{"formula": "Ti3O5", "sg": "C2/m", "case": "(102) surface", "xc": "DFT-r2SCAN", "surface energy σ [J/m^2]": 0.93}
{"formula": "CsGeI3(11-20) with a Dy2O3(110) overlayer", "xc": "r2SCAN+rVV10", "W_sep [J/m^2]": 0.48, "shortest nearest-neighbour distance across the interface [Å]": 1.79, "dipole potential step across the interface [eV]": -0.73}
{"formula": "Bi2SeS2", "sg": "Immm", "case": "p-type transport", "xc": "HSE06 + SOC", "S (900 K, doping 1e+18 cm⁻³) [uV/K]": -19, "S (900 K, doping 1e+19 cm⁻³) [uV/K]": 235, "S (900 K, doping 1e+20 cm⁻³) [uV/K]": 244, "S (900 K, doping 1e+21 cm⁻³) [uV/K]": 95}
{"formula": "NH4Cl (ammonium chloride)", "sg": "P63mc", "xc": "r2SCAN + SOC", "r2SCAN+SOC band gap [eV]": 5.74}